DFT results

r²SCAN+rVV10 gives TaIr2Te2 (Pbam) a barrier to sliding of 2.12 meV/Å² and a barrier to sliding, at the harder gap if there are two of 2.12 meV/Å². r²SCAN+rVV10 gives rhombohedral ScSn6Te8 (R-3, No. 148) a barrier to sliding of 7.81 meV/Å² and a barrier to sliding, at the harder gap if there are two of 7.81 meV/Å². r²SCAN+rVV10 gives tetragonal CeBiOS2 (P4/nmm, No. 129) a barrier to sliding of 14.74 meV/Å² and a barrier to sliding, at the harder gap if there are two of 14.74 meV/Å². r²SCAN+D4 gives hexagonal Bi2Te3 (P63mc, No. 186) a barrier to sliding of 1.58 meV/Å² and a barrier to sliding, at the harder gap if there are two of 1.58 meV/Å². r²SCAN+rVV10 gives Ga2S3 (R-3m) a barrier to sliding of 2.21 meV/Å². r²SCAN+rVV10 predicts that CoNbTe2 (P21/c) has a barrier to sliding of 5.04 meV/Å² and a barrier to sliding, at the harder gap if there are two of 5.04 meV/Å². r²SCAN+rVV10 gives berndtite (SnS2) (P-3m1, No. 164) a barrier to sliding of 1.72 meV/Å² and a barrier to sliding, at the harder gap if there are two of 1.72 meV/Å². r²SCAN+rVV10 gives orthorhombic CrSeCl (Pmmn, No. 59) a barrier to sliding of 6.32 meV/Å².